DFT results

r2SCAN gives V<sub>5</sub>Te<sub>4</sub> [C2/m] an atomization energy per atom of 4.14 eV per atom, a mass density of 6.29 g/cm³ and a heat of formation with spin-orbit effects included of -0.529 eV per atom. r2SCAN predicts that FeNi<sub>2</sub>Pd<sub>9</sub> [P4/mmm] has an atomization energy per atom of 4.27 eV per atom and a mass density of 11.08 g/cm³. r2SCAN gives Fe<sub>5</sub>Al<sub>4</sub>Si [P4/mmm] an atomization energy per atom of 4.46 eV per atom. r2SCAN gives monoclinic Na3PbCe2S6 [C2/m] an atomization energy per atom of 4.35 eV per atom, a mass density of 4.23 g/cm³ and a heat of formation with spin-orbit effects included of -1.690 eV per atom.